compound & symmetry & system & functional & remark & result & experimental value \\
\hline
TlVO₅Te & Cc & - & r2SCAN & - & average volume per atom 16.7 Å^3/atom & - \\
CuN₂I & Pmn2₁ & - & r2SCAN & - & density ρ 3.51 g/cc; E_compound − E_competing phases 19 meV/atom; cohesive energy 3.78 eV/atom & - \\
Th2O2Te3 & P4mm & - & PBEsol & - & density ρ 8.30 g/cc; density of states at the Fermi energy 0.38 per eV per atom & - \\
RhPt & R3̄m & - & r2SCAN & - & electronic density of states near the Fermi level (within about 0.2 eV) 1.637 states/eV per atom; mean Fermi speed 4.394 10⁵ m/s & - \\
SnZnSe2 & P-4m2 & - & LDA & - & lowest Γ-point phonon frequency excluding acoustic modes (imaginary reported as negative) 29.09 1/cm & - \\
SnMoSe4 & I-4 & - & LDA & - & lowest Γ-point phonon frequency excluding acoustic modes (imaginary reported as negative) 15.64 1/cm & - \\
IrLi₆RbO₆ & R3̄m & - & r2SCAN & - & average volume per atom 10.0 Å^3/atom & - \\
SnNa₄Se₄ & P4̄2₁c & - & HSE06 & - & calculated Eg (direct) 2.48 eV & - \\
IrLaSi & I4₁md & - & r2SCAN & - & density ρ 9.13 g/cc; E_compound − E_competing phases 72 meV/atom; cohesive energy 6.26 eV/atom; density of states at the Fermi energy 0.43 per eV per atom & - \\
Hf4NbC3N2 & Imm2 & - & rSCAN & - & electronic density of states near the Fermi level (within about 0.4 eV) 0.247 states/eV per atom & - \\
BiLiCs₂Br₆ & Fm3̄m & -1% uniaxial strain along [111] & PBEsol & - & a-axis lattice constant 11.04 angstrom; density ρ 4.745 g/cc; average nearest-neighbor distance ⟨dNN⟩ 2.942 angstrom; distance from cesium to the closest atom in its first coordination shell 3.883 angstrom; longest Cs bond length in the first coordination shell 3.921 angstrom; average Poisson strain 0.292 % & - \\
Ga₂CuCo & Fm3̄m & on the lattice of CoCuAl2 & PBEsol & - & lowest Γ-point phonon frequency excluding acoustic modes (imaginary reported as negative) 140.3 1/cm & - \\
InGaAl2O6 & Cm & neutral Al vacancy (4-fold site), 30-atom cell & PW91 & - & calculated largest spacing between adjacent energy levels near the Fermi level 2.228 eV; calculated gap between the highest occupied and lowest unoccupied levels 0.039 eV & - \\
CsCl-type RuSi & Pm-3m & - & r2SCAN & doubtful & electronic density of states near the Fermi level (within about 0.2 eV) 0.105 states/eV per atom & - \\
VNbSi & P6̄2m & - & r2SCAN & - & maximum atomic magnetic moment μ_max 1.24 μB; Js 0.33 T; magnitude of the spin polarisation P at the Fermi energy 19 %; energy gain of the FM state over the most stable alternative spin configuration 128 meV per magnetic atom & - \\
PdGeS & P213 & - & r2SCAN & - & formation enthalpy -0.47 eV/atom & - \\
WMo2Ru & Fm-3m & - & PBEsol & without LO-TO splitting & maximum zone-center phonon frequency (no LO-TO splitting) 180 1/cm & - \\
Sc3AlN4 & Imm2 & - & PET-OMAD-S (machine-learned potential) & - & Debye temperature from elastic constants 657.5 K & - \\
rocksalt CaSe & Fm3̄m & -1% biaxial strain in the (001) plane & PET-OMat-S (machine-learned potential) & - & average volume per atom 26.1 Å^3/atom & - \\
Pt₃NiO₆ & Cmmm & - & r2SCAN & - & average volume per atom 11.1 Å^3/atom & - \\
Li3TlCl6 & C2/m & - & r2SCAN+rVV10 & - & net magnetization 0.00 μB per atom & - \\
half-Heusler CoTiSb & - & at 4 GPa & PBEsol & - & lowest Γ-point phonon frequency excluding acoustic modes (imaginary reported as negative) 248.2 1/cm; average κL at 300 K 28.38 W/(m K); average lattice thermal conductivity of the isotopically pure crystal at 300 K 29.08 W/(m K) & CoTiSb (half-Heusler, F-43m) at ambient pressure: thermal conductivity 24 W/(m K) (298 K) \\
KLiZnO2 & C2/m & - & DD-r2SCANH with spin-orbit coupling & - & difference between the lowest direct and fundamental band gaps (E_dir − Eg) in DD-r2SCANH 0.00 eV & - \\
Rb₂MgC₂O₆ & R3̄m & - & r2SCAN & - & density ρ 3.63 g/cc; E_compound − E_competing phases 11 meV/atom; cohesive energy 5.25 eV/atom & - \\